DFT results

According to r²SCAN, CaLu3 intermetallic (#187) has a ρ of 7.410 g/cm3, an average nearest-neighbor distance of 3.416 Å, an a-axis length of 3.538 Å, a unit-cell parameter c of 11.68 Å and a mean distance d_avg of the 12 nearest atoms from the Lu site of 3.520 Å.

At the r²SCAN level, Ba2ScSnO6 (barium scandium tin oxide) (#225) shows a ρ of 6.17 g/cm3.

According to r2SCAN+rVV10, Y3GaS6 (yttrium gallium sulfide) (#36) has a ρ of 3.88 g/cm3, an energy relative to competing phases of -10 meV atom⁻¹ and a cohesive energy of 5.48 eV per atom.

According to r2SCAN+rVV10, Se-Sb-S glass (17 at.% Sb and 10 at.% S, balance Se) has a mass density of 4.470 g/cm3, a Young's modulus of 14.370 GPa and a mean bond length of 2.489 Å.

According to r²SCAN, Nb2ReRu intermetallic (#225) has a ρ of 12.27 g/cm3, an energy relative to competing phases of 39 meV atom⁻¹, a cohesive energy of 6.97 eV per atom and an electronic density of states at the Fermi level N(E_F) of 0.74 per eV per atom.

At the r2SCAN+U+rVV10 level, Br1 Fe1 O3 Sr2 (#129) shows a ρ of 5.10 g/cm3 and an energy relative to competing phases of -24 meV atom⁻¹.

According to r2SCAN+U+rVV10, spinel ZnCo2O4 has a ρ of 6.30 g/cm3 and an energy relative to competing phases of -51 meV atom⁻¹.

According to r²SCAN, CaTiRuO6 (calcium titanium ruthenium oxide) (#147) has a ρ of 4.21 g/cm3.

According to r2SCAN+rVV10, BaSrMg2Zn2P4 (P21/m) has a ρ of 3.99 g/cm3, an energy relative to competing phases of 51 meV atom⁻¹ and a cohesive energy of 3.49 eV per atom.

According to r²SCAN, Cs6VF12 (R-3) has a ρ of 3.33 g/cm3, an energy relative to competing phases of 58 meV atom⁻¹, a cohesive energy of 3.80 eV per atom and an electronic density of states at the Fermi level N(E_F) of 0.42 per eV per atom.

According to r2SCAN+rVV10, Ge3Se3S4 glass (remark: a learned potential made the glass) has a mass density of 3.307 g/cm3, a Young's modulus of 15.595 GPa, a ⟨CN⟩ of 2.597, a mean bond length of 2.288 Å and an E_form of -0.233 eV per atom.

According to r2SCAN+rVV10, IGTO glass (Sn:Ga:In = 71:15:14) (remark: a learned potential made the glass) has a mass density of 6.47 g/cm3.